[DFT (r2SCAN)] TiVCr in Amm2, orthorhombic: average atomic basin volume of titanium from Bader analysis = 11.3 Å3, average atomic basin volume of vanadium from Bader analysis = 14.8 Å3, average atomic basin volume of chromium from Bader analysis = 16.2 Å3
[r2SCAN+rVV10] Cs2CeAg2S4 in C2/m, monoclinic: average atomic basin volume of cesium from Bader analysis = 35.6 Å3, average atomic basin volume of silver from Bader analysis = 19.2 Å3, average atomic basin volume of cerium from Bader analysis = 18.6 Å3, average atomic basin volume of sulfur from Bader analysis = 28.6 Å3
[r2SCAN+U] Ra3Mn2RuO9 in R3m, rhombohedral: average atomic basin volume of radium from Bader analysis = 24.9 Å3, average atomic basin volume of manganese from Bader analysis = 6.7 Å3, average atomic basin volume of ruthenium from Bader analysis = 10.6 Å3, average atomic basin volume of oxygen from Bader analysis = 12.5 Å3
[DFT (r2SCAN)] VMn3Ga2C2 in P3m1, trigonal: average atomic basin volume of vanadium from Bader analysis = 9.3 Å3, average atomic basin volume of manganese from Bader analysis = 9.9 Å3, average atomic basin volume of gallium from Bader analysis = 16.8 Å3, average atomic basin volume of carbon from Bader analysis = 9.8 Å3
[DFT (r2SCAN)] pyrochlore calcium pyroantimonate: average atomic basin volume of calcium from Bader analysis = 11.7 Å3, average atomic basin volume of antimony from Bader analysis = 8.8 Å3, average atomic basin volume of oxygen from Bader analysis = 13.9 Å3
[DFT (r2SCAN)] IrPd2Zn4 in I4/mmm, tetragonal: average atomic basin volume of iridium from Bader analysis = 20.2 Å3, average atomic basin volume of palladium from Bader analysis = 17.6 Å3, average atomic basin volume of zinc from Bader analysis = 12.7 Å3
[r2SCAN+rVV10] C15H13Br3N2O3 in P-1, triclinic: average atomic basin volume of carbon from Bader analysis = 9.7 Å3, average atomic basin volume of hydrogen from Bader analysis = 5.6 Å3, average atomic basin volume of oxygen from Bader analysis = 16.0 Å3, average atomic basin volume of nitrogen from Bader analysis = 11.8 Å3, average atomic basin volume of bromine from Bader analysis = 36.7 Å3
[DFT (r2SCAN)] Rb2EuP4O12 in I-4, tetragonal: average atomic basin volume of rubidium from Bader analysis = 24.9 Å3, average atomic basin volume of europium from Bader analysis = 18.4 Å3, average atomic basin volume of phosphorus from Bader analysis = 3.0 Å3, average atomic basin volume of oxygen from Bader analysis = 16.6 Å3
[DFT (r2SCAN)] ScTiAl6 in P-6m2, hexagonal: average atomic basin volume of scandium from Bader analysis = 11.4 Å3, average atomic basin volume of titanium from Bader analysis = 12.6 Å3, average atomic basin volume of aluminum from Bader analysis = 17.8 Å3
[DFT (r2SCAN)] VMoNi in P4/nmm, tetragonal: average atomic basin volume of vanadium from Bader analysis = 10.1 Å3, average atomic basin volume of molybdenum from Bader analysis = 16.2 Å3, average atomic basin volume of nickel from Bader analysis = 13.0 Å3
[DFT (r2SCAN)] Ba2Pt3InSn4 in P-4m2, tetragonal: average atomic basin volume of barium from Bader analysis = 26.1 Å3, average atomic basin volume of platinum from Bader analysis = 28.1 Å3, average atomic basin volume of indium from Bader analysis = 23.5 Å3, average atomic basin volume of tin from Bader analysis = 23.2 Å3
[DFT (r2SCAN)] B2 LaMg: average atomic basin volume of lanthanum from Bader analysis = 32.9 Å3, average atomic basin volume of magnesium from Bader analysis = 30.1 Å3
[DFT (r2SCAN)] BaMgPtAl in R3m, rhombohedral: average atomic basin volume of barium from Bader analysis = 32.9 Å3, average atomic basin volume of magnesium from Bader analysis = 12.4 Å3, average atomic basin volume of platinum from Bader analysis = 47.5 Å3, average atomic basin volume of aluminum from Bader analysis = 14.5 Å3
[DFT (r2SCAN)] BiAlTaO6 in P312, trigonal: average atomic basin volume of bismuth from Bader analysis = 15.5 Å3, average atomic basin volume of aluminum from Bader analysis = 3.2 Å3, average atomic basin volume of tantalum from Bader analysis = 8.9 Å3, average atomic basin volume of oxygen from Bader analysis = 13.2 Å3
[r2SCAN+U] Cu3NiF6 in C2/m, monoclinic: average atomic basin volume of copper from Bader analysis = 13.9 Å3, average atomic basin volume of nickel from Bader analysis = 8.4 Å3, average atomic basin volume of fluorine from Bader analysis = 13.9 Å3
[DFT (r2SCAN)] pyrochlore neodymium ruthenate: average atomic basin volume of neodymium from Bader analysis = 15.7 Å3, average atomic basin volume of ruthenium from Bader analysis = 11.3 Å3, average atomic basin volume of oxygen from Bader analysis = 12.3 Å3